First-principles data

When YCuS2 (space group P212121) (at 300 K) is calculated with DFT-r2SCAN, the phonon thermal conductivity in the a direction inside one 100 nm grain is 0.90 W/(m·K), the intragrain lattice thermal conductivity along b for a grain size of 100 nm is 0.83 W/(m·K) and the lattice thermal conductivity along the c axis within a single 100 nm grain is 0.93 W/(m·K).

We ran r²SCAN+U+rVV10 on Rb₂WCl₄F₂ (space group C2/m) and found that its electric field gradient Vzz at Cl is 12.7 ×10²¹ V/m², its Cl quadrupolar asymmetry parameter ηQ is 0.09, its magnitude of e²qQ/h at the Cl site is 25.0 MHz, its max. NQR freq. (Cl) is 12.5 MHz, its electric field gradient Vzz at F is 7.53 ×10²¹ V/m² and its F quadrupolar asymmetry parameter ηQ is 0.75.

We ran r²SCAN+rVV10 with HSE06 band edges on Fd-3m Si (110) on a R-3m TlBiS₂ (01-12) substrate, coincidence cell 2 and found that its valence-band offset (Si minus TlBiS₂) is 0.173 eV and its conduction-band offset (Si minus TlBiS₂) is 0.892 eV.

We ran SevenNet-l3i5 (machine-learned potential) on Fe₄CoNi₃ (space group Fmm2) (remark: not the ground state) and found that its K0 is 82 GPa.